HSE06 predicts that the clinopyroxene ZnSiO3(100) surface (terminated by a half layer of Zn, with 2 O beneath, from the bulk band edges) has a surface electron affinity of 1.83 eV.
r2SCAN predicts that YCo2B2 [I4/mmm] has a lightness (L*) of 74, a colour parameter a* of 2, a b* (CIELAB color) of 9 and a C*ab of 9.
r2SCAN gives orthorhombic Na2InGaTe4 [Amm2] a me* of 0.17 m_e.
r2SCAN+rVV10 predicts that KCuInCl5 [C2/c] has a formation energy from the elements of -1.46 eV atom⁻¹.
r2SCAN+rVV10 gives tetragonal CaMgBi2 [P4/nmm] a bulk modulus of 37 GPa.
r2SCAN gives the tetragonal LaTi2Ir2(103) surface [I4/mmm] a surface energy per unit area of 1.66 J/m2.
r2SCAN gives Sr3P3O10Cl [Pnma] a formation energy from the elements of -2.93 eV atom⁻¹.
HSE06 + spin-orbit coupling predicts that free holes in orthorhombic K2SrCdSb2 [Pmc21] has a thermopower S with 1e+18 carriers/cm³ at 300 K of 403 uV/K, a thermopower S with 1e+19 carriers/cm³ at 300 K of 218 uV/K, a thermopower S with 1e+20 carriers/cm³ at 300 K of 90 uV/K and a thermopower S with 1e+21 carriers/cm³ at 300 K of 23 uV/K.